Chlorine on the oxygen site in M-YTaO4 (C2/c) (site 8f at 0.16 0.29 0.66) was studied in r2SCAN with HSE06 band edges (remark: further charges may be stable), where its emission linewidth at room temperature for hole capture by the 0 charge state equals 0.66 eV.
Within r2SCAN+rVV10, tetragonal HfO2(100) with a hexagonal Ti(0001) overlayer, lattice match 4 is found to have a shortest distance across the interface of 1.98 Å and a dipole potential step across the interface of 2.77 eV.
Within r²SCAN, MgMnPF (P4/nmm) is found to have an atomic volume of 14.0 Å3/atom.
Within the study of a defect (r2SCAN+rVV10, against HSE06's band edges), carbon on the arsenic site in Cd2SnSiAs4 (I-4) is found to have an energy of formation of the defect with the Fermi energy at the gap centre, in the growth limit that favours it of 2.72 eV.
Within r2SCAN+rVV10, WSeS (P-6m2) is found to have a combined compliance S11 + S12 (0 K) of 3.66 1/TPa, an elastic compliance S13 at 0 K of -0.78 1/TPa and an elastic compliance S33 at 0 K of 21.4 1/TPa.
Within r²SCAN, intermetallic Mg4Ir3Cu (I4/mmm) (remark: metallic, and in good metals electrons carry most of the heat) is found to have a B/G of 2.22, a longitudinal wave speed cL of 4.56 km s⁻¹, a transverse speed of sound of 2.42 km s⁻¹, an average speed of sound of 2.71 km s⁻¹, a Debye temp. of 328 K and a minimum lattice contribution to the thermal conductivity of 0.87 W/(m K).
copper magnesium telluride (Cu2MgTe3) (P21/m) was studied in HSE, where its calculated band-gap energy (incl. SOC) equals 0.00 eV.
Within r2SCAN+rVV10, Rb4SnSiSe6 (P1) is found to have an electron band mass of 1.40 mₑ.
Within r2SCAN+U, Sr2TbCu2GaO7 (Ima2) is found to have a 5d orbital population per Tb atom (occupied states) of 1.2, a band center ε_5d − E_VBM of occupied Tb states of -3.42 eV, a 3d orbital population per Cu atom (occupied states) of 9.2, a band center ε_3d − E_VBM of occupied Cu states of -3.75 eV, a 4s orbital population per Ga atom (occupied states) of 0.5 and a band center ε_4s − E_VBM of occupied Ga states of -5.62 eV.
intermetallic NbMoWAl (P4/mmm) (2 + 2 superlattice) was studied in PET-MAD-S 1.6 (machine-learned potential), where its ΔHf equals -0.02 eV/atom.
Ta4Mo (R-3m) (+0.75% uniaxial strain along [11-20]) was studied in GGA-PBEsol (remark: without LO-TO splitting), where its highest phonon wavenumber at q = 0 (without LO–TO splitting) equals 207 1/cm.
Within LDA, indium on the germanium site in CdGePAs (C2) (1 in 10) (remark: doubtful: it includes the strain energy of another functional's geometry) is found to have a substitutional energy of 0.27 eV.
Within evGW@r2SCAN, Sr2AuO2I (R-3m) is found to have a calculated lowest direct bandgap of 4.763 eV.
Within r²SCAN, tungsten nickel boride (W2NiB2) (Immm) is found to have a modulus of rigidity of 210 GPa, a Young's modulus of 524 GPa, a Poisson ratio of 0.25, a density ρ of 14.5 g cm⁻³, a hydrostatic bulk modulus of 347 GPa and a universal anisotropy index A^U of 0.18.
Within r²SCAN, RbLaGe(CN2)4 (I-4) is found to have a size of the La NMR quadrupolar coupling CQ of 26.5 MHz, a highest La NQR frequency of 5.67 MHz, a Vzz(Ge) of -0.25 ×10²¹ V/m², a (Vxx − Vyy)/Vzz at the Ge site of 0.00, a size of the Ge NMR quadrupolar coupling CQ of 1.20 MHz and a highest Ge NQR frequency of 0.200 MHz.
Within r²SCAN, a (11-1) slab of iron tungsten oxide (FeWO4) (P2/c) is found to have a specific surface energy of 0.50 J/m².